DFT results

CaTe(100) covered by Bi(01-15) was studied in r2SCAN+rVV10 (remark: this method failed a lab check: work of separation), where its interfacial work of separation equals 0.34 J/m^2.

Within r2SCAN+rVV10, Im-3m Cs(111) on P6/mmm ThIr5(0001) is found to have an interfacial work of separation of 1.82 J/m^2, a closest atomic contact across the interface of 3.45 Å and a ΔΦ (Cs relative to ThIr5) of -3.50 eV.

Within r2SCAN+rVV10, WO3(001) covered by PtGe(001) (remark: this method failed a lab check: work of separation) is found to have an interfacial work of separation of 0.702 J/m^2.

a film of Sb(0001) on Li3PO4(010) was studied in r2SCAN+rVV10 (remark: this method failed a lab check: a work of adhesion's change between two substrates), where its interfacial work of separation equals 0.24 J/m^2, its interfacial work of adhesion (bounded above by 2γ of the metal) equals 0.24 J/m^2 and its wetting angle θ equals 102 deg.

Within r2SCAN+rVV10, ErNiSb(110) covered by CdZnTe2(100) [zincblende (110)] is found to have an interfacial work of separation of 1.61 J/m^2, a closest atomic contact across the interface of 2.65 Å and an interface dipole barrier of 0.28 eV.

Within r2SCAN+rVV10, Fm-3m Ag(111) on R-3m YOF(0001) (remark: this method failed a lab check: work of separation) is found to have an interfacial work of separation of 0.446 J/m^2.

Sr(0001) covered by Au(111) was studied in r2SCAN+rVV10, where its interfacial work of separation equals 2.28 J/m^2, its closest atomic contact across the interface equals 2.91 Å and its ΔΦ (Au relative to Sr) equals 2.44 eV.

BP(111)B covered by CeO2(111) was studied in r2SCAN+rVV10, where its interfacial work of separation equals 1.10 J/m^2.

PtSi(011) covered by ZrC(100) was studied in r2SCAN+rVV10, where its interfacial work of separation equals 2.63 J/m^2, its closest atomic contact across the interface equals 1.85 Å and its ΔΦ (ZrC relative to PtSi) equals -0.82 eV.

a film of Tl(0001) on Ti-terminated Ti5Si3(0001) was studied in r2SCAN+rVV10, where its interfacial work of separation equals 1.77 J/m^2, its interfacial work of adhesion (bounded above by 2γ of the metal) equals 0.94 J/m^2, its wetting angle θ equals 0 deg and its equilibrium interface separation d_eq equals 1.59 Å.

Within r2SCAN+rVV10, ZrW2(111) covered by CoPt(101) is found to have an interfacial work of separation of 5.31 J/m^2, a closest atomic contact across the interface of 2.60 Å and a ΔΦ (CoPt relative to ZrW2) of 0.00 eV.

Within r2SCAN+rVV10, Ru4Si3(001) covered by Au(111) is found to have an interfacial work of separation of 2.97 J/m^2, a closest atomic contact across the interface of 2.46 Å and a ΔΦ (Au relative to Ru4Si3) of 0.56 eV.

Within r2SCAN+rVV10, a film of W(110) on C-terminated MoC(0001) is found to have an interfacial work of separation of 8.56 J/m^2, an interfacial work of adhesion (bounded above by 2γ of the metal) of 7.82 J/m^2, a wetting angle θ of 0 deg and an equilibrium interface separation d_eq of 1.42 Å.

a film of Pb(001) on N-terminated tungsten carbide-structured TaN(0001) was studied in r2SCAN+rVV10, where its interfacial work of separation equals 1.60 J/m^2, its interfacial work of adhesion (bounded above by 2γ of the metal) equals 0.933 J/m^2, its wetting angle θ equals 0 deg and its equilibrium interface separation d_eq equals 1.84 Å.

AlP(110) covered by ScAlN2(110) [wurtzite (10-10)] was studied in r2SCAN+rVV10, where its interfacial work of separation equals 1.41 J/m^2, its closest atomic contact across the interface equals 1.75 Å and its interface dipole barrier equals -2.23 eV.

Within r2SCAN+rVV10, VB(111) covered by Au(111) is found to have an interfacial work of separation of 3.04 J/m^2, a closest atomic contact across the interface of 2.14 Å and a ΔΦ (Au relative to VB) of 0.527 eV.